First-principles data

K2NiF4-type K2ZnF4; DFT-HSE06; theoretical electronic band gap 6.78 eV
2H-SiC (space group P6_3mc, #186), (11-20) in-plane biaxial strain of +1.6%; PBE0; theoretical electronic band gap 3.79 eV; vs measured: unstrained SiC (2H, P63mc): band gap = 3.2 eV